First-principles data

When Bi<sub>2</sub>OTe<sub>2</sub> (P4/nmm) is calculated with HSE06+D3, the unit cell volume (10 atoms) is 265.9 Å³.
When 2H beta-GaSe is calculated with LDA, the unit cell volume is 191.1 Å³ and the number of formula units Z is 4.
We ran PET-OMat-S (machine-learned potential) on Rb3K2CuP2 (R-3m) and found that its unit cell volume (hexagonal axes) is 765.4 Å³ and its number of atoms in the cell is 24.
When NiPt(CN)<sub>6</sub> (Fm-3m) is calculated with r²SCAN, the unit cell volume (56 atoms) is 1126 Å³.